Crystal & Symmetry & System & Method & Remark & Result \\
\hline
AuBa2Zn7 & P-4m2 & - & r2SCAN & - & principal component of the electric field gradient at the barium site -3.00 ×10²¹ V/m²; Ba quadrupolar asymmetry parameter ηQ 0.55; absolute value of eQV_zz/h at the barium nucleus 17.1 MHz; highest NQR transition frequency for Ba 8.97 MHz \\
AsGa5N2P2 & R3m & - & r²SCAN+SOC & - & mean density of states in a window of roughly ±0.2 eV centred on EF 0.049 states/eV per atom \\
BaBiFTe2 & P4/nmm & - & r²SCAN + spin-orbit coupling & - & valence-band spin splitting 0.00 meV; linear-in-k valence-band spin-splitting parameter 0.00 eV Å; SOC-induced conduction-band spin splitting 0.00 meV; conduction-band spin-splitting constant α 0.00 eV Å \\
C6PbSi5 & Pmm2 & - & WC & - & harmonic average of the effective mass of holes over crystal directions 0.691 m_e \\
Cs3BiO4 & Imm2 & - & r²SCAN+rVV10 & - & effective mass of holes in the a direction 6.7 m_e; m*h,b 7.7 m_e; effective hole mass along the crystallographic c axis 14 m_e \\
Ce2Co3Ge5 & Ibam & - & r2SCAN & - & log-log slope of magnetic moment versus volume 3.15; incompressibility K 107 GPa \\
Cl3NdSm & C2/m & - & r²SCAN+rVV10 shifted to the HSE06 gap & 4f levels left out & theoretical absorption onset relative to the band gap 0.04 eV; direct absorption onset at α = 10 μm⁻¹ 1.39 eV; coefficient of direct absorption for 589 nm light 23 per μm; ideal PCE at 0.5 μm absorber thickness (direct transitions only) 31.7 % \\
PuRb2S3 & C2/m & - & r²SCAN+rVV10 & - & E_hull 0.0 meV per atom; cohesive energy of the solid 4.13 eV atom⁻¹; theoretical density 4.81 g/cm^3; formation enthalpy with spin-orbit coupling -1.705 eV atom⁻¹ \\
BiSSbSe2 & P3m1 & - & LDA & - & elastic constant C33 46.63 GPa; elastic constant C44 8.21 GPa; isotropic Poisson ratio (VRH) 0.314 \\
ordered Ga1.75Al0.25O3 & P-1 & (010) surface plane, O-terminated, with Ga, O and Ga beneath, from the bulk band edges & r2SCAN & - & E_vac − E_VBM 7.85 eV \\
BiI3 on PbI2 & - & - & r²SCAN+rVV10 & - & interlayer binding energy 8.25 meV Å⁻²; vdW gap width 3.779 angstrom \\
Pa2RaS6 & P-31m & - & r²SCAN+rVV10 & - & average volume per atom 31.0 Å³ per atom \\